{"compound": "CsKPdCl4", "space_group": "Pmmm, No. 47", "system": "under biaxial strain of -1.5% in the (001) plane", "method": "PET-MAD-S 1.6 (machine-learned potential)", "strain energy per atom [meV per atom]": 1.377, "average in-plane stress (tensile positive) [GPa]": -0.462}
{"compound": "Pd7Cd", "space_group": "Fm-3m, No. 225", "system": "under biaxial strain of +2.4% in the (110) plane", "method": "GFN1-xTB (tight binding)", "strain energy per atom [meV per atom]": 6.712, "average in-plane stress (tensile positive) [GPa]": 3.115}
{"compound": "TaWMo4CuIr", "space_group": "Pmm2", "system": "+1% biaxial strain in the (010) plane", "method": "hybrid DFT (HSE06)", "strain energy per atom [meV per atom]": 4.992, "average in-plane stress (tensile positive) [GPa]": 5.395}
{"compound": "BaMgOPo", "space_group": "P6_3mc, No. 186", "system": "under biaxial strain of +3% in the (0001) plane", "method": "DFT-PBEsol", "strain energy per atom [meV per atom]": 12.17, "average in-plane stress (tensile positive) [GPa]": 2.353}